compound  theory  remark  barrier height for holes going from the film to the substrate [eV]  barrier height for electrons going from the substrate to the film [eV]
orthorhombic lanthanum ferrite (100) grown on cubic indium arsenide (110)  r2SCAN+rVV10 with HSE06 band edges  -  -2.02  1.35
rhombohedral potassium nitrate (112̄0) grown on tetragonal copper indium sulfide (101)  r2SCAN+rVV10 with HSE06 band edges  -  -3.36  0.506
cubic dysprosium oxide (110) grown on tetragonal InGaAs₂ (112) [zincblende (110)]  r2SCAN+rVV10 with HSE06 band edges  4f levels left out  -2.57  2.37
tetragonal CuBSe₂ (110) grown on rhombohedral RbTmS₂ (101̄4)  r2SCAN+rVV10 with HSE06 band edges  4f levels left out  1.22  0.380
orthorhombic strontium bismuth tantalate (100) grown on cubic copper tantalum selenide (100)  r2SCAN+rVV10 with HSE06 band edges  -  -1.55  -0.208
P63mc CdBr2(0001) [4H polytype] on F-43m GaAs(111)B  r2SCAN+rVV10 with HSE06 band edges  -  -3.68  -1.10
tetragonal magnesium silicon arsenide (110) grown on tetragonal copper aluminum diselenide (110)  DFT-HSE06  this method missed its lab check  0.08  -0.48
rhombohedral calcium cyanamide (011̄2) grown on orthorhombic zirconia (100)  r2SCAN+rVV10 with HSE06 band edges  -  1.73  1.08